## Ti2TaGe2C2 (P-3m1)
r2SCAN meta-GGA results
magnetic moment: 0.00 μB per formula unit

## Cs4RhO4 (C2/m)
r2SCAN meta-GGA results
remark: another spin order may be lower
magnetic moment: 3.00 μB per formula unit

## Na2AgP (#194)
r2SCAN meta-GGA results
magnetic moment: 0.00 μB per formula unit

## CaAgAsO4 (#63)
r2SCAN meta-GGA results
magnetic moment: 0.00 μB per formula unit

## Pd5InSe2 (#139)
r2SCAN+rVV10 results
magnetic moment: 0.00 μB per formula unit

## ScFeAl (Imma)
GGA-PBEsol results
magnetic moment: 1.25 μB per formula unit

## Ga2MnGeTe5 (#156)
HSE03 results
remark: another spin order may be lower
magnetic moment: 4.04 μB per formula unit

## B2 RhMn
r2SCAN+SOC results
remark: other calculations of this phase find no net moment
magnetic moment: 4.15 μB per formula unit

## Sb2SiTe4 (#160)
r2SCAN+rVV10 results
magnetic moment: 0.00 μB per formula unit

## Ca4Bi2O9 (#165)
r2SCAN+rVV10 results
magnetic moment: 0.00 μB per formula unit

## Ti3Co4Al (#69)
GGA-PBEsol results
remark: another spin order may be lower
magnetic moment: 2.52 μB per formula unit

## Ca2Co4Al9Si5 (#164)
r2SCAN meta-GGA results
magnetic moment: 0.00 μB per formula unit

## Sr2TeSe5 (Cmm2)
r2SCAN meta-GGA results
magnetic moment: 0.00 μB per formula unit

## C14H24N2NiO15P4 (#15)
HSE06 hybrid DFT results
remark: another spin order may be lower
magnetic moment: 2.00 μB per formula unit

## In2SeS2 (#169)
HSE06 hybrid DFT results
magnetic moment: 0.00 μB per formula unit

## CaMg7V8O16 (#2)
HSE06 hybrid DFT results
magnetic moment: 0.00 μB per formula unit